We ran r2SCAN+rVV10 on CsKTlSb [Amm2] and found that its NN Tl–Sb separation is 2.97 Å, its NN K–Sb separation is 3.72 Å and its NN Cs–Tl separation is 3.79 Å.
We ran r²SCAN on beta-Pd₂As and found that its ΔE_f is -0.36 eV/atom.
We ran r²SCAN on Sr₂Pd₃CuSi₂ [P3m1, #156] and found that its real part of the dielectric function at 633 nm is -6.6 and its imaginary part of the dielectric constant at a wavelength of 633 nm is 8.0.
When NbNiSi₃ [Cmmm, #65] (+1.6% uniaxial strain along [001]) is calculated with HISS, the average volume per atom is 14.0 Å3/atom.
We ran r2SCAN+U on Ba₅Fe₃F₁₉ [I4/m, #87] and found that its average volume per atom is 15.7 Å3/atom.
When α-FeSi2 on BeTe(110) is calculated with r²SCAN, the specific interface energy γ_i is 2.00 J/m².
We ran r²SCAN on Hf₃TaBe₄Ge₄ [P3̄m1, #164] and found that its ΔE_f is -0.45 eV/atom.
We ran r²SCAN on ordered W₀.₅Mo₀.₅Ru₃ [P6̄m2, #187] and found that its reflectance at 450 nm is 65 %, its reflectance at 550 nm is 63 %, its reflectance at 633 nm is 62 % and its reflectance at 650 nm is 62 %.
When PtZn₂ [Cmcm, #63] is calculated with r²SCAN, the mean Bader effective charge Q_B of Pt is -0.95 e and the mean Bader effective charge Q_B of Zn is 0.48 e.
When a random solid solution of Ag₀.₄₆₇Cu₁.₅₃₃ZnSnS₄ [I4̄2m, #121] is calculated with r²SCAN, the average volume per atom is 20.5 Å3/atom.
When a film of cubic ScNiBi(110) on cubic carbon(110) is calculated with r2SCAN+rVV10, the shortest distance across the interface is 2.08 Å.
We ran r²SCAN on Y4RuIr3 [I4/mmm] and found that its single-crystal elastic constant C11 is 212 GPa, its single-crystal elastic constant C12 is 97.0 GPa, its single-crystal elastic constant C13 is 99.3 GPa, its single-crystal elastic constant C33 is 205 GPa, its single-crystal elastic constant C44 is 57.2 GPa and its single-crystal elastic constant C66 is 35.9 GPa.
When TiVO₄ [I4̄m2, #119] is calculated with HLE17, the net magnetic moment μ is 0.17 μB/atom.
When Hf₃TaRu₄ [P4/mmm, #123] is calculated with r²SCAN, the average volume per atom is 16.5 Å3/atom.
When VRu2Ir [Amm2] is calculated with r²SCAN, the average volume per atom is 13.6 Å3/atom.
When TlZnInSe₃ [P2₁/m, #11] is calculated with r2SCAN+rVV10, the E_above_hull is 62 meV/atom, the E_coh is 3.12 eV/atom, the density is 6.50 g/cm3 and the formation enthalpy with spin-orbit coupling is -0.632 eV/atom.